First-principles data

With r2SCAN meta-GGA, we obtain for the Nb3GaC2(10-10) surface (No. 194) a surface energy of 2.02 J/m².
With MACE-MPA-0 (machine-learned potential), we obtain for the WFePt2(100) surface (No. 139) (thickness t = 7.5 Å) a surface energy of 2.27 J/m².
With r2SCAN meta-GGA, we obtain for the YNiC(101) surface (No. 131) (spin-restricted) a surface energy of 1.87 J/m².
Calculations on the DyNi2P2(101) surface (No. 139) (terminated by P over Ni) with r2SCAN meta-GGA yield a surface energy of 1.50 J/m².
With r2SCAN meta-GGA, we obtain for the HfGaAl2(213) surface (No. 139) a surface energy of 1.75 J/m².
With r2SCAN meta-GGA, we obtain for the Hf2TiNi9(10-11) surface (No. 166) (spin-restricted) a surface energy of 2.57 J/m².
With r2SCAN meta-GGA, we obtain for the YCo2NiZn2(110) surface (No. 65) a surface energy of 1.48 J/m².
With r2SCAN meta-GGA, we obtain for the YGa2(10-11) surface (No. 191) a surface energy of 1.12 J/m².
With r2SCAN meta-GGA, we obtain for the ordered MgSe0.5S0.5(101) surface (No. 122) a surface energy of 0.75 J/m².
With HSE06 hybrid DFT, we obtain for the MgLaPdSi2(100) surface (No. 119) (thickness t = 8.3 Å) (remark: doubtful: it includes the strain energy of another functional's geometry) a surface energy of 1.49 J/m².
With r2SCAN meta-GGA, we obtain for the Sc3Hf2Si3(0001) surface (No. 193) a surface energy of 1.69 J/m².
Calculations on the NaTiPdAgBi2(100) surface (No. 24) with r2SCAN meta-GGA yield a surface energy of 0.40 J/m².
Calculations on the BaNiZrS3(001) surface (No. 63) (terminated by a half layer of BaNiS over S) with r2SCAN meta-GGA yield a surface energy of 0.72 J/m².
Calculations on the Ti5TaIn4(110) surface (No. 123) (thickness t = 8.3 Å) with HSE06 hybrid DFT (remark: doubtful: it includes the strain energy of another functional's geometry) yield a surface energy of 1.65 J/m².
Calculations on the AgZn2GaO4(120) surface (No. 31) with r2SCAN meta-GGA yield a surface energy of 0.91 J/m².
With r2SCAN meta-GGA, we obtain for the (10-11) surface of Tl3BO3 (P63/m) a surface energy of 0.18 J/m².